DFT results

Measurements on MgH2 (P42/mnm) find a cohesive energy of 658.3 kJ/mol (298.15 K, atomisation enthalpy at 298 K) and a density of 1.45 g/cm³.
Q: What does r²SCAN give for MgH2 in Pbca?
A: The energy above the ground-state hull is 47 meV/atom, the atomization energy per atom is 2.35 eV atom⁻¹ and the density is 1.63 g/cm3.

Task: estimate the r2SCAN+rVV10 result for orthorhombic MgIn4Bi2 in Cmmm, orthorhombic.
Answer: real part of the dielectric constant at a wavelength of 633 nm -20 and imaginary permittivity ε″ at 633 nm 19

Q: What does r2SCAN+rVV10 give for monoclinic NbTi2Te6 in C2/m, monoclinic (remark: doubtful: it includes the strain energy of another functional's geometry)?
A: The E_form is -0.7 eV atom⁻¹.

Q: What does r²SCAN give for triclinic KPbO2 in P-1, triclinic?
A: The bulk modulus K is 37 GPa.